Computed values

Compound & Symmetry & Case & Theory & Remark & Result \\
\hline
TlMoHCl6 & P1 & - & r2SCAN+U+rVV10 shifted to the HSE06 gap & - & refractive index at 589 nm (at 33° from b) 1.98; refractive index at 589 nm (at 57° from a) 2.33; refractive index at 589 nm (along c) 2.53 \\
F-43m ZnSe(110) on Fm-3m K2Se(110) & - & - & r2SCAN+rVV10 & - & work of separation 0.554 J/m²; shortest distance across 2.48 Å; interface dipole 2.35 eV \\
a-O$_{66.67}$Zr$_{33.33}$ & - & Ti$_{\mathrm{i}}$, site-averaged & HSE06 & this method missed its lab check; a learned potential made the glass; only 2 of 6 sites gave a value & vertical level above valence band (charge 0 to +1) 3.79 eV; vertical level below conduction band (charge 0 to +1) 1.43 eV \\
CrSbSe & P2$_1$3 & - & r2SCAN + SOC & - & orbital moments (spins along a, Cr) -0.006 μB; orbital moments (spins along a, Sb) -0.002 μB; orbital moments (spins along a, Se) 0.003 μB \\
Hf$_3$RhAu$_2$Al$_3$ & P-62m & - & r2SCAN & - & states at the Fermi level 0.40 per eV per atom \\
ordered Sr$_{0.2}$Ca$_{0.8}$Se & C2/m & - & r2SCAN+rVV10 & - & distance to the next valence band 0.00 eV \\
Zr2NiZn & P4/mmm & - & r2SCAN & - & lowest optical phonon at the zone centre (negative if imaginary) 71.29 cm⁻¹ \\
FeCoNiPt & Pmmm & - & r2SCAN & - & shear modulus 98.1 GPa; Young's modulus 255 GPa; Poisson ratio 0.30; density 12.4 g/cm³; hydrostatic bulk modulus 212 GPa; universal anisotropy index 1.4 \\